Calculated properties

Formula; Space group; Case; Functional; Remark; Result
K2Hg(NO3)2; C2/m, monoclinic; -; r2SCAN with spin–orbit coupling; -; "valence spin splitting 0.00 meV; valence spin splitting coefficient α 0.00 eV Å; conduction spin splitting 0.00 meV; conduction spin splitting coefficient α 0.00 eV Å"
Fm-3m YSe(100) on R-3m RbTmO2(0001); -; -; r2SCAN+rVV10 with HSE06 band edges; "this method failed a lab check: a barrier's change between two metals on one substrate; 4f levels left out"; "electron barrier 4.36 eV; hole barrier 0.756 eV"
K2P3; Fmmm; -; r2SCAN and r2SCAN+rVV10; -; "electronic permittivity 4.68; ionic permittivity 2.60; refractive index 2.16; birefringence 0.396; reflectance below the gap 0.135; electronic polarisability 18.4 Å³ per formula unit"
La6Co2Sb; Immm, orthorhombic; antimony-121 Mössbauer spectra; r2SCAN; -; mean isomer shift against InSb 0.93 mm/s
K2CeAcSe4; P2/m, monoclinic; -; r2SCAN+rVV10; -; "mean Bader basin volume (K) 22.0 Å³; mean Bader basin volume (Ce) 21.9 Å³; mean Bader basin volume (Ac) 25.8 Å³; mean Bader basin volume (Se) 42.2 Å³"
VPtSe3Te; Cm, monoclinic; +2% biaxial strain in the (100) plane; PBEsol+DMFT; -; calculated band gap 0.0 eV
CaYSb; I4/mmm, tetragonal; antimony-121 Mössbauer spectra; r2SCAN+rVV10; -; "isomer shift against InSb (Sb) 1.87 mm/s; quadrupole coupling (Sb) 0.63 mm/s; field gradient Vzz (Sb) -1.44 ×10²¹ V/m²; field gradient's asymmetry (Sb) 0.00"
VNi; P4/mmm, tetragonal; -; r2SCAN; -; calculated band gap 0.0 eV